Calculated properties

r2SCAN meta-GGA predicts that orthorhombic CaMg$_{5}$In$_{6}$ (Immm, orthorhombic) has a states at the Fermi level of 0.39 per eV per atom. r2SCAN meta-GGA predicts that monoclinic Sr$_{2}$Rh$_{2}$Ge (C2/c, monoclinic) has a states at the Fermi level of 0.60 per eV per atom. r2SCAN meta-GGA predicts that tetragonal CaNi$_{2}$P$_{2}$ (I4/mmm, tetragonal) has a states at the Fermi level of 0.41 per eV per atom. r2SCAN meta-GGA predicts that tetragonal Y$_{5}$AuGa$_{2}$ (I4/mcm, tetragonal) has a states at the Fermi level of 0.68 per eV per atom.